Calculated properties

Q: What does MS-PBEl give for hexagonal Al5CuRh4 (P-6m2)?
A: The unit-cell volume is 139.7 Å³, the number of formula units Z is 1 and the volume per atom is 13.97 Å³.

Q: What does GGA-PBE give for monoclinic Cd3MgO4 (Cm)?
A: The unit-cell volume is 250.1 Å³, the number of formula units Z is 2 and the volume per atom is 15.63 Å³.